Calculated properties

Mg₂ZnP₂ (P3m1) | r2SCAN+rVV10 | total spin moment 0.00 μB per formula unit
VMnCo₄Ge₂ (R3̄m) | r2SCAN meta-GGA | total spin moment 8.0 μB/formula unit